Calculations on Zr3RuZn2 (space group P4/mmm) with HSE06 yield a calculated band gap Eg of 0.00 eV.